DFT results

At the r2SCAN+rVV10 level, SnSb₂Te₄ [R3m, rhombohedral] shows a volume of the conventional unit cell (hexagonal axes, Z = 3) of 686.1 Å³.
According to MACE-MPA-0 (machine-learned potential), InGaPAs [P3m1, trigonal] has a volume of the conventional unit cell (4 atoms) of 101.3 Å³.
At the r2SCAN+rVV10 level, KTl2TbCl6 [P21/c] shows a volume of the conventional unit cell of 608.4 Å³ and a number of atoms in the cell of 20.
According to r2SCAN meta-GGA, Ba₃Mo₂O₉ [R-3c, rhombohedral] has a volume of the conventional unit cell (hexagonal axes) of 1238 Å³ and a number of atoms in the cell of 84.